Simulation summary

| compound | symmetry | system | functional | remark | result |
|---|---|---|---|---|---|
| Nb2RhPt | I4/mmm | (001) surface, ending in half a plane of RhPt over 2 Nb | r2SCAN meta-GGA | - | γ_surf 2.64 J/m2 |
| Fr2KAl3F12 | R-3m | - | r2SCAN meta-GGA | - | conduction-band effective mass parallel to the ab plane 0.44 m_0; electron effective mass along c 0.50 m_0 |
| WPN | P-6m2 | - | HSE06 hybrid DFT | - | theoretical energy gap 0.00 eV |
| Pa2Fe3Co | Pmna | - | r2SCAN meta-GGA | - | ρ 12.47 g/cm3; energy relative to competing phases 48 meV per atom; cohesive energy (E_coh) 5.29 eV per atom; total DOS at the Fermi energy 0.99 per eV per atom |
| RbAgSiF6 | P312 | neutral interstitial silicon (Si_i), 27-atom cell | HSEsol | - | theoretical widest DOS gap near the Fermi level EF 2.094 eV; theoretical E_gap (HOMO-LUMO) 1.828 eV |
| CsBiCr2O8 | P-3 | - | r2SCAN meta-GGA | - | absolute value of the nuclear quadrupole coupling constant of bismuth 44.1 MHz; highest pure quadrupole resonance frequency of bismuth 7.35 MHz; EFG Vzz (Cr) -0.52 ×10²¹ V/m²; electric field gradient asymmetry η at the chromium nucleus 0.00; absolute value of the nuclear quadrupole coupling constant of chromium 1.89 MHz; highest pure quadrupole resonance frequency of chromium 0.946 MHz |
| SnTeS | P21/c | - | HSE06 with spin-orbit coupling | - | HSE06 Rashba fraction of the CBM spin texture 0.00 %; valley splitting at the valence band maximum (HSE06) 0.000 meV; difference between the minimum direct gap and the fundamental gap (HSE06+SOC) 0.00 eV |
| MnRhBi3 | Cmmm | - | DFT (PBEsol) | doubtful: it relaxed to a cell whose proportions differ from the given one's by over 8% | mean atomic volume 24.0 A^3/atom |
| GeAsS | Pnna | at 600 K | r2SCAN+rVV10 | - | cubic anharmonic force as a percentage of the harmonic force at classical thermal displacements 21; % of heat-carrying phonon scattering from 4ph processes 18; percentage of lattice thermal conductivity from wave-like tunnelling 5 |
| Pu2MnSi2 | C2/m | - | r2SCAN meta-GGA | - | plasma energy 1.76 eV; square root of the mean-square Fermi velocity 1.79 ×10⁵ m/s; electrical resistivity times electron MFP 38.5 ×10⁻¹⁶ Ω m²; smallest principal plasma frequency 1.32 eV; ħω_p (max) 2.03 eV; resistivity–mean free path product along the best axis 27.9 ×10⁻¹⁶ Ω m² |
| C2S7Cl6 | P-1 | - | r2SCAN+SOC | - | valence-band spin splitting Δv 0.00 meV; valence-band spin-splitting coefficient α 0.00 eV Å; magnitude of the conduction-band spin splitting 0.00 meV; coefficient α of the linear-in-k spin splitting in the conduction band 0.00 eV Å |
| YTeBr | Pmmn | +2% biaxial strain in the (001) plane, other dimensions held | GW (G0W0@HSE06) | - | theoretical Eg (direct) 3.026 eV |
| Sc3Sb2Te | C2/c | - | SCAN+rVV10 | doubtful: it includes the strain energy of another functional's geometry | energy relative to the Immm ordering 0.013 meV per atom |
| FeCo2Be | Fm-3m | - | OFR2 | - | mean atomic volume 9.9 A^3/atom |
| Hf2SnS6 | - | neutral S vacancy in a sheet, 36-atom cell | DFT (PBEsol) | - | ionisation energy 6.26 eV |
| SrAg2S2 | P-3m1 | - | PET-MAD-S 1.6 (machine-learned potential) | - | frequency of the lowest Γ-point optical mode (negative values denote imaginary frequencies) 64.75 cm^-1 |
| K4GeO4 | P21/c | - | r2SCAN+SOC | - | valence-band spin splitting Δv 0.00 meV; valence-band spin-splitting coefficient α 0.00 eV Å; magnitude of the conduction-band spin splitting 0.00 meV; coefficient α of the linear-in-k spin splitting in the conduction band 0.00 eV Å |
| SrCuTeF | P4/nmm | +1.2% uniaxial strain along [100] | CHGNet 0.3.0 (machine-learned potential) | - | mean atomic volume 21.7 A^3/atom |
| KBePO4 | Pna21 | - | r2SCAN meta-GGA | - | maximum longitudinal piezoelectric coefficient e33* 0.27 C/m2; piezoelectric coefficient d33 maximized over crystal orientation 3.5 pC/N; maximum shear piezoelectric coefficient d 6.9 pC/N; absolute value of the hydrostatic piezoelectric modulus dh 1.1 pC/N; piezoelectric voltage constant g33 maximized over crystal orientation 61.7 mV m/N; max. thickness-mode k² 0.9 % |
| MgGa2Al | Pnma | - | r2SCAN meta-GGA | - | bulk modulus B0 65 GPa |
| Y2AgZn2 | C2/m | - | r2SCAN meta-GGA | - | optical reflectivity R at 450 nm 46 %; optical reflectivity R at 550 nm 56 %; optical reflectivity R at 633 nm 62 %; optical reflectivity R at 650 nm 64 % |
| AgCrHfS4 | P2/m | - | r2SCAN meta-GGA | - | magnitude of ms(Cr) with SOC 2.78 μB |
| AlTe | C2/m | - | r2SCAN+rVV10 | - | mean atomic volume 31.5 A^3/atom |
| LuCuO2 | R-3m | -1.6% uniaxial strain along [1-100] | r2SCAN meta-GGA | - | mean atomic volume 14.5 A^3/atom |
| MgGa2SiAs4 | I-42m | electrons | HSE06+SOC | - | maximum S²σ/τ at 300 K 5.7 ×10¹⁰ W/(m K² s); maximum S²σ/τ at 600 K 24 ×10¹⁰ W/(m K² s); maximum S²σ/τ at 900 K 53 ×10¹⁰ W/(m K² s) |
| LaZn2AlGe | P4/nmm | - | r2SCAN meta-GGA | - | ρλ along the worst axis 36.7 ×10⁻¹⁶ Ω m² |
| SrZnOS | Cmc21 | - | r2SCAN meta-GGA | signs depend on the cell's orientation | ionic contribution to the clamped EO tensor element r33 -0.86 pm/V; ionic contribution to the clamped EO tensor element r23 -0.97 pm/V; ionic contribution to the clamped EO tensor element r51 0.50 pm/V; ionic contribution to the clamped EO tensor element r13 0.22 pm/V; ionic contribution to the clamped EO tensor element r42 -0.33 pm/V |
| PtCu3 | P4/nmm | -2.4% biaxial strain in the (001) plane | r2SCAN meta-GGA | - | mean atomic volume 12.4 A^3/atom |
| Ti2InN | R3m | oxygen-on-nitrogen substitution (O_N), 1 in 7 | HSE06 hybrid DFT | - | substitution energy E_sub -0.85 eV |
| La2Rh2Sn3 | C2/m | - | r2SCAN meta-GGA | - | per-atom electron population of the occupied Sn(5s) states 1.3; Sn 5s-band center vs. EF (occupied states) -7.72 eV; per-atom electron population of the occupied Sn(5p) states 2.6; Sn 5p-band center vs. EF (occupied states) -2.98 eV |
| KCrP2Se3S4 | C2 | - | r2SCAN+rVV10 shifted to the HSE06 gap | - | theoretical absorption onset energy minus bandgap 0.06 eV; direct-transition absorption onset at α = 10 × 10⁴ cm⁻¹ 3.15 eV; α_direct at λ = 589 nm 0.00 per μm; limiting efficiency of a 0.5-micrometre-thick solar cell based on the direct absorption spectrum 7.8 % |
| rhombohedral GST124(0001)/cubic xenon(111) | - | - | r2SCAN+rVV10 with HSE06 band edges | - | band offset VBM(GeSb2Te4) − VBM(Xe) 3.37 eV |